First-principles data

## BaSrSiO$_4$ [P2$_1$2$_1$2$_1$, No. 19]
r2SCAN results
remark: signs depend on the cell's orientation
piezoelectric charge constant (d$_{14}$): -2.8 pC/N
piezoelectric charge constant (d$_{25}$): -0.9 pC/N
piezoelectric charge constant (d$_{36}$): -0.8 pC/N

## gallium telluride [R3m, No. 160]
r2SCAN+rVV10 and r2SCAN results
remark: signs depend on the cell's orientation
piezoelectric charge constant (d$_{15}$): 2.9 pC/N
piezoelectric charge constant (d$_{22}$): -1.9 pC/N
piezoelectric charge constant (d$_{31}$): -0.2 pC/N
piezoelectric charge constant (d$_{33}$): 2.2 pC/N

## YSiF$_7$ [P2$_1$, No. 4]
r2SCAN results
remark: signs depend on the cell's orientation
piezoelectric charge constant (d$_{34}$): 0.2 pC/N
piezoelectric charge constant (d$_{36}$): -0.1 pC/N

## V$_6$O$_7$F$_5$ [P1, No. 1]
r2SCAN+U and HSE06 results
remark: signs depend on the cell's orientation
piezoelectric charge constant (d$_{21}$): -0.1 pC/N
piezoelectric charge constant (d$_{22}$): -0.3 pC/N
piezoelectric charge constant (d$_{23}$): 0.2 pC/N
piezoelectric charge constant (d$_{24}$): -0.8 pC/N
piezoelectric charge constant (d$_{25}$): 1.1 pC/N
piezoelectric charge constant (d$_{26}$): 0.2 pC/N

## ordered Sc$_{0.125}$Al$_{0.875}$N [Cm, No. 8]
r2SCAN results
remark: signs depend on the cell's orientation
piezoelectric charge constant (d$_{31}$): -0.1 pC/N
piezoelectric charge constant (d$_{32}$): 0.4 pC/N
piezoelectric charge constant (d$_{33}$): -0.3 pC/N
piezoelectric charge constant (d$_{35}$): -2.7 pC/N

## KF·2H$_2$O [Pmc2$_1$, No. 26]
r2SCAN+rVV10 and r2SCAN results
remark: signs depend on the cell's orientation
piezoelectric charge constant (d$_{15}$): -12.7 pC/N
piezoelectric charge constant (d$_{24}$): -6.5 pC/N
piezoelectric charge constant (d$_{31}$): 0.8 pC/N
piezoelectric charge constant (d$_{32}$): -9.4 pC/N
piezoelectric charge constant (d$_{33}$): 9.7 pC/N

## BaPtIrO$_6$ [P312, No. 149]
r2SCAN and HSE06 results
remark: signs depend on the cell's orientation
piezoelectric charge constant (d$_{14}$): -5.2 pC/N
piezoelectric charge constant (d$_{22}$): -3.1 pC/N

## Sn(PF$_6$)F [P1, No. 1]
r2SCAN+rVV10 and r2SCAN results
remark: signs depend on the cell's orientation
piezoelectric charge constant (d$_{31}$): 0.2 pC/N
piezoelectric charge constant (d$_{32}$): -0.8 pC/N
piezoelectric charge constant (d$_{33}$): 2.0 pC/N
piezoelectric charge constant (d$_{34}$): -3.6 pC/N
piezoelectric charge constant (d$_{35}$): 15.9 pC/N
piezoelectric charge constant (d$_{36}$): -1.7 pC/N

## VIrSn [F-43m, No. 216]
r2SCAN results
remark: signs depend on the cell's orientation
piezoelectric charge constant (d$_{14}$): -35.3 pC/N

## YZrO$_3$ [C2, No. 5]
r2SCAN results
remark: signs depend on the cell's orientation
piezoelectric charge constant (d$_{14}$): 0.9 pC/N
piezoelectric charge constant (d$_{16}$): 1.6 pC/N
piezoelectric charge constant (d$_{21}$): -0.1 pC/N
piezoelectric charge constant (d$_{22}$): 0.7 pC/N
piezoelectric charge constant (d$_{23}$): 0.8 pC/N
piezoelectric charge constant (d$_{25}$): 1.9 pC/N

## ordered W$_{0.75}$Mo$_{0.25}$Se$_{0.5}$S$_{1.5}$ [P3m1, No. 156]
r2SCAN+rVV10 and r2SCAN results
remark: signs depend on the cell's orientation
piezoelectric charge constant (d$_{15}$): 0.1 pC/N
piezoelectric charge constant (d$_{22}$): 0.2 pC/N
piezoelectric charge constant (d$_{31}$): 0.0 pC/N
piezoelectric charge constant (d$_{33}$): 0.1 pC/N

## GaCr$_3$TiSe$_8$ [R3m, No. 160]
r2SCAN and PBEsol+U results
remark: signs depend on the cell's orientation
piezoelectric charge constant (d$_{15}$): -5.4 pC/N
piezoelectric charge constant (d$_{22}$): 0.3 pC/N
piezoelectric charge constant (d$_{31}$): -0.1 pC/N
piezoelectric charge constant (d$_{33}$): 0.0 pC/N